Within r2SCAN+rVV10, CuAc2CsSe4 (space group I-42d, tetragonal) is found to have a magnetic moment of 0.00 μB per formula unit.
Within r2SCAN+rVV10, Sc6Se2S (space group P-31m, trigonal) is found to have a magnetic moment of 0.00 μB per formula unit.
Within r²SCAN, Sn2Cd2YbEu (space group P3m1, trigonal) is found to have a magnetic moment of 0.00 μB per formula unit.
Within r²SCAN, PtSc2Ge6 (space group Cmmm, orthorhombic) is found to have a magnetic moment of 0.00 μB per formula unit.
AlIn3N4 (space group P3m1, trigonal) was studied in r²SCAN, where its magnetic moment equals 0.00 μB per formula unit.
Within r2SCAN+rVV10, Hf3Si2 (space group P4/mbm, tetragonal) is found to have a magnetic moment of 0.00 μB per formula unit.
Within r2SCAN+U, MnO (space group P42/mnm) is found to have a magnetic moment of 0.00 μB per formula unit.
Within r²SCAN, Ti2N2S (space group P-3m1, trigonal) is found to have a magnetic moment of 0.00 μB per formula unit.
Within r²SCAN, TlOsS2O8 (space group C2/m, monoclinic) is found to have a magnetic moment of 0.00 μB per formula unit.
Within optPBE-vdW, Rh5PdCe2B2 (space group I4/mmm, tetragonal) (remark: another spin order may be lower) is found to have a magnetic moment of 1.09 μB per formula unit.
LuCr2Zn4 (space group I4/mmm) was studied in r²SCAN, where its magnetic moment equals 0.00 μB per formula unit.
Mo14V13CuO77 (space group R3, rhombohedral) was studied in r2SCAN+rVV10, where its magnetic moment equals 0.00 μB per formula unit.